Computed values

Task: estimate the r²SCAN result for Y2BiRuO8 (yttrium bismuth ruthenium oxide) (Cmmm).
Answer: unsigned on-site spin magnetic moment (Ru, w/ SOC) 0.56 μB